First-principles data

At the r²SCAN and r²SCAN+rVV10 level, V3O6(AsO4) [P-4m2] shows a max. electronic part of the linear EO coefficient r of 0.75 pm/V.
At the r²SCAN level, stillwellite-type lead borophosphate shows a max. electronic part of the linear EO coefficient r of 0.03 pm/V.